DFT results

When hexagonal WMo3Te2S6 in P-6m2, No. 187 is calculated with r2SCAN+rVV10, the heat capacity at constant volume (50 K) is 47 J/(mol K), the heat capacity at constant volume (100 K) is 126 J/(mol K), the heat capacity at constant volume (200 K) is 224 J/(mol K), the heat capacity at constant volume (298 K) is 260 J/(mol K), the heat capacity at constant volume (600 K) is 289 J/(mol K) and the heat capacity at constant volume (1000 K) is 295 J/(mol K).
When ZnFeCrO4 in Imma is calculated with r2SCAN+U, the heat capacity at constant volume (50 K) is 12.6 J/(mol K), the heat capacity at constant volume (100 K) is 43.4 J/(mol K), the heat capacity at constant volume (200 K) is 100.1 J/(mol K), the heat capacity at constant volume (298 K) is 130.9 J/(mol K), the heat capacity at constant volume (600 K) is 161.7 J/(mol K) and the heat capacity at constant volume (1000 K) is 169.4 J/(mol K).